Simulation summary

tetragonal Hf3Si2 (100)/hexagonal CdS (11-20) junction / r2SCAN+rVV10 / closest atomic contact across the interface: 2.50 Å / dipole potential step across the interface: -0.94 eV
fcc Co (100)/monoclinic ZnAs2 (100) junction / r2SCAN+rVV10 / closest atomic contact across the interface: 2.30 Å / dipole potential step across the interface: -0.122 eV
rhombohedral Sb (0001)/tetragonal ZrO2 (100) junction, fit 3 / r2SCAN+rVV10 / closest atomic contact across the interface: 3.17 Å / dipole potential step across the interface: -0.127 eV
tetragonal HfSiS (001)/tetragonal NbP (001) junction / r2SCAN+rVV10 / closest atomic contact across the interface: 2.41 Å
hexagonal Ru (10-11)/cubic ZnS (110) junction / r2SCAN+rVV10 / closest atomic contact across the interface: 2.25 Å / dipole potential step across the interface: 0.74 eV
P4/mbm YB4(100) on Fddd RuGa2(001) / r2SCAN+rVV10 / closest atomic contact across the interface: 2.25 Å / dipole potential step across the interface: -0.716 eV
rhombohedral Ni3Se2 (01-12)/rhombohedral AlF3 (10-14) junction / r2SCAN+rVV10 / closest atomic contact across the interface: 1.99 Å / dipole potential step across the interface: -1.87 eV
R-3m Bi(01-12) on P63mc AlN(10-10) / r2SCAN+rVV10 / closest atomic contact across the interface: 2.61 Å / dipole potential step across the interface: -0.27 eV
Fd-3m MgAl2O4(100) on Pnma CaSnO3(010), fit 2 / r2SCAN+rVV10 / closest atomic contact across the interface: 1.82 Å
Fd-3m LiZn(110) on Fd-3m Mg2GeO4(110) / r2SCAN+rVV10 / closest atomic contact across the interface: 1.90 Å / dipole potential step across the interface: -0.29 eV
cubic Ca (110)/hexagonal CrSi2 (10-10) junction / r2SCAN+rVV10 / closest atomic contact across the interface: 2.55 Å
cubic CoCr2O4 (111)/hexagonal MoSe2 (0001) junction / r2SCAN+rVV10 / closest atomic contact across the interface: 2.64 Å / dipole potential step across the interface: 0.43 eV
orthorhombic YGe (001)/tetragonal BaSrTi2O6 (100) [perovskite (110)] junction / r2SCAN+rVV10 / closest atomic contact across the interface: 2.13 Å / dipole potential step across the interface: -0.61 eV
tetragonal TiH2 (101)/hexagonal MgTe (11-20) junction / r2SCAN+rVV10 / closest atomic contact across the interface: 2.00 Å / dipole potential step across the interface: -0.13 eV
rutile IrO2 (100)/cubic RbCl (100) junction, fit 2 / r2SCAN+rVV10 / closest atomic contact across the interface: 2.37 Å / dipole potential step across the interface: 3.01 eV
cubic LaSn3 (110)/cubic KBr (100) junction, fit 2 / r2SCAN+rVV10 / closest atomic contact across the interface: 3.19 Å / dipole potential step across the interface: 1.04 eV
Cmcm NbB(001) on C2/c Y2SiO5(20-1) / r2SCAN+rVV10 / closest atomic contact across the interface: 2.01 Å / dipole potential step across the interface: 0.755 eV
Fm-3m ZrN(100) on R-3c FeBO3(10-14) / r2SCAN+rVV10 / closest atomic contact across the interface: 2.04 Å / dipole potential step across the interface: -3.51 eV
hexagonal TiB2 (10-11)/hexagonal AuSn (10-11) junction, fit 3 / r2SCAN+rVV10 / closest atomic contact across the interface: 2.13 Å
Fm-3m Al(111) on F-43m CuI(111)A, fit 3 / r2SCAN+rVV10 / closest atomic contact across the interface: 2.49 Å / dipole potential step across the interface: -0.580 eV
Cm AlGa3N4(010) [wurtzite (11-20)] on R-3c LaAlO3(01-12) / r2SCAN+rVV10 / closest atomic contact across the interface: 1.79 Å
cubic MgPd (110)/chalcopyrite AgInTe2 (110) junction / r2SCAN+rVV10 / closest atomic contact across the interface: 2.60 Å / dipole potential step across the interface: -0.47 eV
R-3m Pt3Te4(0001) on P42/mmc PtS(101) / r2SCAN+rVV10 / closest atomic contact across the interface: 2.60 Å / dipole potential step across the interface: -0.51 eV
rhombohedral Ni3Se2 (10-11)/half-Heusler VFeSb (110) junction / r2SCAN+rVV10 / closest atomic contact across the interface: 2.32 Å / dipole potential step across the interface: 0.49 eV
tetragonal NbAs (001)/tetragonal Cu2HgGeS4 (001) junction / r2SCAN+rVV10 / closest atomic contact across the interface: 2.24 Å
P6/mmm YCu5(10-10) on P4/nmm LaCuOSe(101) / r2SCAN+rVV10 / closest atomic contact across the interface: 2.18 Å / dipole potential step across the interface: 0.02 eV
cubic NiMnSb (111)/SiO2 (110) (I-42d) junction / r2SCAN+rVV10 / closest atomic contact across the interface: 1.83 Å
cubic Sr3SnO (110)/chalcopyrite CaGeN2 (110) junction / r2SCAN+rVV10 / closest atomic contact across the interface: 2.44 Å / dipole potential step across the interface: -1.13 eV
hexagonal TiSe (10-10)/SiO2 (001) (P43212) junction / r2SCAN+rVV10 / closest atomic contact across the interface: 1.85 Å
fcc Cu (100)/tetragonal Nd2O2Te (103) junction / r2SCAN+rVV10 / closest atomic contact across the interface: 2.04 Å / dipole potential step across the interface: 1.36 eV
tetragonal Y2BiO2 (001)/cubic BaSnO3 (100) junction / r2SCAN+rVV10 / closest atomic contact across the interface: 2.29 Å / dipole potential step across the interface: 1.33 eV
cubic Ir (110)/tetragonal Cu2S (102) junction / r2SCAN+rVV10 / closest atomic contact across the interface: 2.38 Å / dipole potential step across the interface: 0.13 eV